Computed values

Compound  Symmetry  Theory  States at the Fermi level [per eV per atom]
Y2Ag2Zn15  R-3m  DFT (r2SCAN)  0.34
trigonal BaMgAu2Al2 intermetallic  P-3m1  DFT (r2SCAN)  0.35
orthorhombic Fe6Ni5Ir intermetallic  Cmmm  DFT (r2SCAN)  0.71
Mg4AgAu  C2/m  DFT (r2SCAN)  0.27
orthorhombic FeRhPt2 intermetallic  Cmmm  DFT (r2SCAN)  0.83
tetragonal barium palladium silicide BaPd4Si2  P42/mnm  DFT (r2SCAN)  0.64
Mg6RhAu2  P-3m1  DFT (r2SCAN)  0.33
orthorhombic HfFeZn2 intermetallic  Cmcm  DFT (r2SCAN)  0.60
V2Pd5Au  Pbam  DFT (r2SCAN)  0.65
orthorhombic LaPdGa3 intermetallic  Cmcm  DFT (r2SCAN)  0.42
orthorhombic lutetium osmium boride LuOsB4  Pbam  DFT (r2SCAN)  0.14
cubic gallium chromium telluride GaCr4Te8  F-43m  r²SCAN+rVV10  0.37